Calculated properties

Q: What does r2SCAN give for Pd2Pt [I4/mmm, No. 139]?
A: The average Bader charge of Pd is 0.07 e and the average Bader charge of Pt is -0.13 e.

Q: What does r2SCAN give for K4CaU3O12 [Im-3m, No. 229]?
A: The average Bader charge of K is 0.86 e, the average Bader charge of Ca is 1.63 e, the average Bader charge of U is 2.98 e and the average Bader charge of O is -1.17 e.

Q: What does r2SCAN+rVV10 give for Na2TlIn3I6 [C2/m, No. 12]?
A: The average Bader charge of Na is 0.87 e, the average Bader charge of Tl is 0.57 e, the average Bader charge of In is 0.64 e and the average Bader charge of I is -0.70 e.

Task: estimate the r2SCAN result for Bi6TiV2O16 [C2, No. 5].
Answer: average Bader charge of Bi 1.99 e, average Bader charge of Ti 2.37 e, average Bader charge of V 2.24 e and average Bader charge of O -1.17 e

Q: What does r2SCAN give for MoP (molybdenum phosphide) [Pnma, No. 62]?
A: The average Bader charge of Mo is 0.83 e and the average Bader charge of P is -0.83 e.

Task: estimate the r2SCAN result for Mn2Zn [Cmcm].
Answer: average Bader charge of Mn 0.23 e and average Bader charge of Zn -0.46 e

Q: What does r2SCAN give for SrGa2O4 [P21]?
A: The average Bader charge of Sr is 1.66 e, the average Bader charge of Ga is 1.91 e and the average Bader charge of O is -1.37 e.

Q: What does r2SCAN+rVV10 give for Ba5AuBi2O [P4/mmm, No. 123]?
A: The average Bader charge of Ba is 1.29 e, the average Bader charge of Au is -1.30 e, the average Bader charge of Bi is -1.84 e and the average Bader charge of O is -1.48 e.